We ran DFT-r2SCAN on Y3Rh2Ge4 [C2/m] and found that its ρλ along the worst axis is 37.8 ×10⁻¹⁶ Ω m².

We ran DFT-r2SCAN on Ba2PtCu [P21/m] and found that its ρλ along the worst axis is 30.1 ×10⁻¹⁶ Ω m².

We ran DFT-r2SCAN on RhZn2Ge2 [C2/m] and found that its ρλ along the worst axis is 30.9 ×10⁻¹⁶ Ω m².

When tetragonal LaNiRhSnP [P4/nmm] is calculated with DFT-r2SCAN, the ρλ along the worst axis is 18.8 ×10⁻¹⁶ Ω m².